monoclinic Cr2SSe2 (P2_1/m) by r2SCAN+rVV10 -> largest site-resolved magnetic moment 2.89 μB, volume magnetization μ0M 0.00 T, energetic preference for ferromagnetism over the lowest-lying alternative ordering -13 meV per magnetic atom
RhAu2Hg2Cd3 (C2/m) by DFT-PBEsol -> elastic shear modulus 12 GPa, Young's modulus E 35 GPa
hexagonal europium hydroxide (P6_3/m) by DFT-r2SCAN (remark: Force constants that were fitted to randomly displaced supercells do give a clearly imaginary mode, which these waves may have missed) -> vibrational free energy at 50 K 159 meV/atom, vibrational free energy at 100 K 158 meV/atom, vibrational free energy at 200 K 150 meV/atom, vibrational free energy at 298 K 136 meV/atom, vibrational free energy at 600 K 62 meV/atom, vibrational free energy at 1000 K -82 meV/atom
L12 Pd3V, under uniaxial strain of +2.25% in the [111] direction by LAK (remark: not the ground state) -> calculated VBM–CBM gap 0.00 eV